First-principles data

* Sc2Pd2Bi (P4/mbm): DFT (r2SCAN) intraband plasma frequency 4.48 eV, Fermi-surface rms average of vF 5.25 ×10⁵ m/s, ρ0 × λ 14.3 ×10⁻¹⁶ Ω m², plasma frequency along the direction where it is lowest 3.09 eV, ωp,max 6.41 eV, best-axis ρλ 7.80 ×10⁻¹⁶ Ω m²
* Nb2CoRh5 (Amm2, no. 38): DFT (r2SCAN) intraband plasma frequency 3.47 eV, Fermi-surface rms average of vF 3.46 ×10⁵ m/s, ρ0 × λ 15.2 ×10⁻¹⁶ Ω m², plasma frequency along the direction where it is lowest 2.83 eV, ωp,max 4.21 eV, best-axis ρλ 10.3 ×10⁻¹⁶ Ω m²
* CaGe2 (P6_3mc, no. 186): DFT (r2SCAN) intraband plasma frequency 1.49 eV, Fermi-surface rms average of vF 4.50 ×10⁵ m/s, ρ0 × λ 112 ×10⁻¹⁶ Ω m², plasma frequency along the direction where it is lowest 1.42 eV, ωp,max 1.53 eV, best-axis ρλ 102 ×10⁻¹⁶ Ω m²
* CuAgAu4 (C2/m, no. 12): DFT (r2SCAN) intraband plasma frequency 7.90 eV, Fermi-surface rms average of vF 12.4 ×10⁵ m/s, ρ0 × λ 10.1 ×10⁻¹⁶ Ω m², plasma frequency along the direction where it is lowest 7.57 eV, ωp,max 8.41 eV, best-axis ρλ 9.03 ×10⁻¹⁶ Ω m²
* Sc4MgCo3 (P4/mmm, no. 123): DFT (r2SCAN) intraband plasma frequency 3.63 eV, Fermi-surface rms average of vF 5.20 ×10⁵ m/s, ρ0 × λ 21.7 ×10⁻¹⁶ Ω m², plasma frequency along the direction where it is lowest 3.14 eV, ωp,max 3.85 eV, best-axis ρλ 19.0 ×10⁻¹⁶ Ω m²
* Sr5Pb3F (I4/mcm, no. 140): DFT (r2SCAN) intraband plasma frequency 1.19 eV, Fermi-surface rms average of vF 2.11 ×10⁵ m/s, ρ0 × λ 80.4 ×10⁻¹⁶ Ω m², plasma frequency along the direction where it is lowest 0.95 eV, ωp,max 1.57 eV, best-axis ρλ 49.8 ×10⁻¹⁶ Ω m²
* V2Ni6Rh (C2/m, no. 12): DFT (r2SCAN) intraband plasma frequency 2.84 eV, Fermi-surface rms average of vF 1.89 ×10⁵ m/s, ρ0 × λ 12.8 ×10⁻¹⁶ Ω m², plasma frequency along the direction where it is lowest 2.58 eV, ωp,max 3.20 eV, best-axis ρλ 10.0 ×10⁻¹⁶ Ω m²
* ZrPt6Cd (P4/mmm, no. 123): DFT (r2SCAN) intraband plasma frequency 4.49 eV, Fermi-surface rms average of vF 4.04 ×10⁵ m/s, ρ0 × λ 11.3 ×10⁻¹⁶ Ω m², plasma frequency along the direction where it is lowest 4.03 eV, ωp,max 4.70 eV, best-axis ρλ 10.6 ×10⁻¹⁶ Ω m²
* Heusler Fe2VGe: DFT (r2SCAN) intraband plasma frequency 3.66 eV, Fermi-surface rms average of vF 4.29 ×10⁵ m/s, ρ0 × λ 16.8 ×10⁻¹⁶ Ω m²
* Sr2PtCu (P21/m): DFT (r2SCAN) intraband plasma frequency 3.28 eV, Fermi-surface rms average of vF 5.58 ×10⁵ m/s, ρ0 × λ 27.5 ×10⁻¹⁶ Ω m², plasma frequency along the direction where it is lowest 2.52 eV, ωp,max 4.26 eV, best-axis ρλ 17.5 ×10⁻¹⁶ Ω m²
* Zr4IrPd3 (Pm, no. 6): DFT (r2SCAN) intraband plasma frequency 2.81 eV, Fermi-surface rms average of vF 2.86 ×10⁵ m/s, ρ0 × λ 19.0 ×10⁻¹⁶ Ω m², plasma frequency along the direction where it is lowest 2.59 eV, ωp,max 3.07 eV, best-axis ρλ 16.1 ×10⁻¹⁶ Ω m²
* Ca2RhPt3Ge4 (P-4m2, no. 115): DFT (r2SCAN) intraband plasma frequency 4.32 eV, Fermi-surface rms average of vF 6.23 ×10⁵ m/s, ρ0 × λ 16.9 ×10⁻¹⁶ Ω m², plasma frequency along the direction where it is lowest 1.99 eV, ωp,max 5.10 eV, best-axis ρλ 12.1 ×10⁻¹⁶ Ω m²